Simulation summary

formula & space group & method & result \\
\hline
SrLaIr & #156 & r2SCAN+rVV10 & formation energy relative to the convex hull 112 meV per atom; E$_{coh}$ 4.98 eV/atom; total density of states (TDOS) at E$_F$ 0.47 per eV per atom; unrenormalized Sommerfeld coefficient γ$_0$ 3.36 mJ/(mol K²); density ρ 6.54 g/cm³; ΔE$_f$ with SOC -0.343 eV/atom \\
Ra$_2$AcIrO$_6$ & #148 & r²SCAN & formation energy relative to the convex hull 0.0 meV per atom; E$_{coh}$ 5.49 eV/atom; total density of states (TDOS) at E$_F$ 0.27 per eV per atom; unrenormalized Sommerfeld coefficient γ$_0$ 6.3 mJ/(mol K²); density ρ 9.52 g/cm³; ΔE$_f$ with SOC -2.443 eV/atom \\
Ni11Ge2Se4 & P4mm & r2SCAN+rVV10 & formation energy relative to the convex hull 24 meV per atom; E$_{coh}$ 4.58 eV/atom; total density of states (TDOS) at E$_F$ 0.45 per eV per atom; unrenormalized Sommerfeld coefficient γ$_0$ 18.0 mJ/(mol K²); density ρ 7.96 g/cm³ \\
La5NbN6 & C2/m & r²SCAN & formation energy relative to the convex hull 53 meV per atom; E$_{coh}$ 6.02 eV/atom; total density of states (TDOS) at E$_F$ 0.24 per eV per atom; unrenormalized Sommerfeld coefficient γ$_0$ 7.0 mJ/(mol K²); density ρ 7.29 g/cm³ \\
AgIn$_2$Ga$_2$ & #72 & r²SCAN & formation energy relative to the convex hull 86 meV per atom; E$_{coh}$ 2.62 eV/atom; total density of states (TDOS) at E$_F$ 0.34 per eV per atom; unrenormalized Sommerfeld coefficient γ$_0$ 3.95 mJ/(mol K²); density ρ 7.17 g/cm³ \\
SrCaGa$_4$ & #44 & r²SCAN & formation energy relative to the convex hull 43 meV per atom; E$_{coh}$ 3.10 eV/atom; total density of states (TDOS) at E$_F$ 0.17 per eV per atom; unrenormalized Sommerfeld coefficient γ$_0$ 2.40 mJ/(mol K²); density ρ 5.06 g/cm³ \\
La$_5$Cu$_4$GaAl$_{15}$ & #107 & r²SCAN & formation energy relative to the convex hull 0.0 meV per atom; E$_{coh}$ 4.19 eV/atom; total density of states (TDOS) at E$_F$ 0.22 per eV per atom; unrenormalized Sommerfeld coefficient γ$_0$ 13.0 mJ/(mol K²); density ρ 4.78 g/cm³ \\
CeNiZn & #189 & r²SCAN & formation energy relative to the convex hull 27 meV per atom; E$_{coh}$ 3.73 eV/atom; total density of states (TDOS) at E$_F$ 1.06 per eV per atom; unrenormalized Sommerfeld coefficient γ$_0$ 7.47 mJ/(mol K²); density ρ 8.12 g/cm³ \\
Mg$_4$Ni$_3$Cu & #123 & r²SCAN & formation energy relative to the convex hull 64 meV per atom; E$_{coh}$ 3.16 eV/atom; total density of states (TDOS) at E$_F$ 0.42 per eV per atom; unrenormalized Sommerfeld coefficient γ$_0$ 7.92 mJ/(mol K²); density ρ 4.96 g/cm³ \\
FeRhPdZn & #216 & r²SCAN & formation energy relative to the convex hull 57 meV per atom; E$_{coh}$ 4.28 eV/atom; total density of states (TDOS) at E$_F$ 0.65 per eV per atom; unrenormalized Sommerfeld coefficient γ$_0$ 6.12 mJ/(mol K²); density ρ 10.11 g/cm³ \\
La$_2$Pt$_3$As & #69 & r²SCAN & formation energy relative to the convex hull 59 meV per atom; E$_{coh}$ 5.90 eV/atom; total density of states (TDOS) at E$_F$ 0.28 per eV per atom; unrenormalized Sommerfeld coefficient γ$_0$ 4.02 mJ/(mol K²); density ρ 11.39 g/cm³; ΔE$_f$ with SOC -1.242 eV/atom \\
Fe$_4$RhPd$_4$ & #139 & r²SCAN & formation energy relative to the convex hull 87 meV per atom; E$_{coh}$ 4.59 eV/atom; total density of states (TDOS) at E$_F$ 0.52 per eV per atom; unrenormalized Sommerfeld coefficient γ$_0$ 11.07 mJ/(mol K²); density ρ 10.02 g/cm³ \\
RhZn$_2$In & #119 & r²SCAN & formation energy relative to the convex hull 94 meV per atom; E$_{coh}$ 2.99 eV/atom; total density of states (TDOS) at E$_F$ 0.28 per eV per atom; unrenormalized Sommerfeld coefficient γ$_0$ 2.68 mJ/(mol K²); density ρ 9.45 g/cm³ \\
Sc$_2$ZrRu$_3$ & #123 & r²SCAN & formation energy relative to the convex hull 6 meV per atom; E$_{coh}$ 6.09 eV/atom; total density of states (TDOS) at E$_F$ 0.48 per eV per atom; unrenormalized Sommerfeld coefficient γ$_0$ 6.84 mJ/(mol K²); density ρ 8.06 g/cm³ \\
CaPd5In2 & Immm & r²SCAN & formation energy relative to the convex hull 87 meV per atom; E$_{coh}$ 3.98 eV/atom; total density of states (TDOS) at E$_F$ 0.34 per eV per atom; unrenormalized Sommerfeld coefficient γ$_0$ 6.32 mJ/(mol K²); density ρ 8.77 g/cm³ \\
TaZn$_2$In & #123 & r²SCAN & formation energy relative to the convex hull 120 meV per atom; E$_{coh}$ 3.32 eV/atom; total density of states (TDOS) at E$_F$ 0.21 per eV per atom; unrenormalized Sommerfeld coefficient γ$_0$ 2.00 mJ/(mol K²); density ρ 10.71 g/cm³; ΔE$_f$ with SOC 0.000 eV/atom \\
Sc$_3$Ru$_3$Ge$_2$P & #189 & r²SCAN & formation energy relative to the convex hull 13 meV per atom; E$_{coh}$ 5.67 eV/atom; total density of states (TDOS) at E$_F$ 0.40 per eV per atom; unrenormalized Sommerfeld coefficient γ$_0$ 8.46 mJ/(mol K²); density ρ 7.23 g/cm³ \\
Ti$_5$MoN$_6$ & #12 & r²SCAN & formation energy relative to the convex hull 34 meV per atom; E$_{coh}$ 6.49 eV/atom; total density of states (TDOS) at E$_F$ 0.44 per eV per atom; unrenormalized Sommerfeld coefficient γ$_0$ 12.6 mJ/(mol K²); density ρ 6.07 g/cm³ \\
Y5Mg & Cm & r²SCAN & formation energy relative to the convex hull 46 meV per atom; E$_{coh}$ 3.71 eV/atom; total density of states (TDOS) at E$_F$ 1.01 per eV per atom; unrenormalized Sommerfeld coefficient γ$_0$ 14.28 mJ/(mol K²); density ρ 4.09 g/cm³ \\
Sr$_2$CuRhO$_6$ & #87 & r²SCAN & formation energy relative to the convex hull 25 meV per atom; E$_{coh}$ 4.73 eV/atom; total density of states (TDOS) at E$_F$ 0.21 per eV per atom; unrenormalized Sommerfeld coefficient γ$_0$ 4.9 mJ/(mol K²); density ρ 6.08 g/cm³ \\
BaEuPBr & R3m & r2SCAN+rVV10 & formation energy relative to the convex hull 23 meV per atom; E$_{coh}$ 4.23 eV/atom; total density of states (TDOS) at E$_F$ 0.40 per eV per atom; unrenormalized Sommerfeld coefficient γ$_0$ 3.72 mJ/(mol K²); density ρ 5.12 g/cm³ \\
RuPtP & #62 & r²SCAN & formation energy relative to the convex hull 0.0 meV per atom; E$_{coh}$ 5.69 eV/atom; total density of states (TDOS) at E$_F$ 0.31 per eV per atom; unrenormalized Sommerfeld coefficient γ$_0$ 2.16 mJ/(mol K²); density ρ 12.45 g/cm³; ΔE$_f$ with SOC -0.552 eV/atom \\
AuZnAl$_4$ & #123 & r²SCAN & formation energy relative to the convex hull 3 meV per atom; E$_{coh}$ 3.45 eV/atom; total density of states (TDOS) at E$_F$ 0.22 per eV per atom; unrenormalized Sommerfeld coefficient γ$_0$ 3.12 mJ/(mol K²); density ρ 5.81 g/cm³; ΔE$_f$ with SOC -0.262 eV/atom \\
Sc7GeS5 & Cmcm & r²SCAN & formation energy relative to the convex hull 15 meV per atom; E$_{coh}$ 5.41 eV/atom; total density of states (TDOS) at E$_F$ 0.60 per eV per atom; unrenormalized Sommerfeld coefficient γ$_0$ 18.5 mJ/(mol K²); density ρ 3.77 g/cm³ \\
YPd$_2$Ga$_5$ & #71 & r²SCAN & formation energy relative to the convex hull 67 meV per atom; E$_{coh}$ 3.89 eV/atom; total density of states (TDOS) at E$_F$ 0.28 per eV per atom; unrenormalized Sommerfeld coefficient γ$_0$ 5.36 mJ/(mol K²); density ρ 7.66 g/cm³ \\
Cu4AuZn3 & Pmma & r²SCAN & formation energy relative to the convex hull 19 meV per atom; E$_{coh}$ 3.03 eV/atom; total density of states (TDOS) at E$_F$ 0.26 per eV per atom; unrenormalized Sommerfeld coefficient γ$_0$ 4.96 mJ/(mol K²); density ρ 10.31 g/cm³; ΔE$_f$ with SOC -0.110 eV/atom \\
Ge2LaYZn2 & P6_3/mmc, no. 194 & r²SCAN & formation energy relative to the convex hull 33 meV per atom; E$_{coh}$ 3.90 eV/atom; total density of states (TDOS) at E$_F$ 0.42 per eV per atom; unrenormalized Sommerfeld coefficient γ$_0$ 5.94 mJ/(mol K²); density ρ 6.44 g/cm³ \\
V$_3$Ir$_4$Al$_8$ & #221 & r²SCAN & formation energy relative to the convex hull 0.0 meV per atom; E$_{coh}$ 5.54 eV/atom; total density of states (TDOS) at E$_F$ 0.52 per eV per atom; unrenormalized Sommerfeld coefficient γ$_0$ 18.6 mJ/(mol K²); density ρ 8.69 g/cm³; ΔE$_f$ with SOC -0.787 eV/atom \\
BaMg2NiZn & P4/mmm & r²SCAN & formation energy relative to the convex hull 103 meV per atom; E$_{coh}$ 2.40 eV/atom; total density of states (TDOS) at E$_F$ 0.49 per eV per atom; unrenormalized Sommerfeld coefficient γ$_0$ 5.75 mJ/(mol K²); density ρ 4.31 g/cm³ \\
Y$_6$Se$_3$S$_2$ & #12 & r²SCAN & formation energy relative to the convex hull 7 meV per atom; E$_{coh}$ 5.40 eV/atom; total density of states (TDOS) at E$_F$ 0.44 per eV per atom; unrenormalized Sommerfeld coefficient γ$_0$ 11.6 mJ/(mol K²); density ρ 5.22 g/cm³ \\
Cs$_2$SrCuBr$_6$ & #123 & r2SCAN+rVV10 & formation energy relative to the convex hull 73 meV per atom; E$_{coh}$ 3.29 eV/atom; total density of states (TDOS) at E$_F$ 0.10 per eV per atom; unrenormalized Sommerfeld coefficient γ$_0$ 2.3 mJ/(mol K²); density ρ 4.26 g/cm³ \\
CaYZn$_3$ & #63 & r²SCAN & formation energy relative to the convex hull 30 meV per atom; E$_{coh}$ 2.47 eV/atom; total density of states (TDOS) at E$_F$ 0.75 per eV per atom; unrenormalized Sommerfeld coefficient γ$_0$ 8.80 mJ/(mol K²); density ρ 4.85 g/cm³ \\